| crystal | symmetry | system | method | result | experiment |
|---|---|---|---|---|---|
| NiBiRbBr₆ | P312 | - | r²SCAN+U+rVV10 | mean electron mass 12.00 electron masses | - |
| As₂Se₃ (arsenic selenide) | P1̄ | - | r²SCAN+rVV10 | shear modulus 6.4 GPa; Young's modulus 17.1 GPa; Poisson ratio 0.33; density 4.63 g/cm³; hydrostatic bulk modulus 15.6 GPa; universal anisotropy index 8.1 | As2Se3 (amorphous): shear modulus 7 GPa, Poisson's ratio 0.294 (298 K), bulk modulus 14.038 GPa (298 K, isothermal, ultrasonic interferometry); As2Se3 (amorphous, glass): Young's modulus 18.3 GPa, density 4.64 g/cm³ |
| SnBa₂Te₃ | C2/m | - | r²SCAN+rVV10 | volume 39.5 Å³ per atom | - |
| SrN₆(010) surface | Fddd | 14.4 Å thick | r²SCAN | surface electron affinity 1.97 eV | - |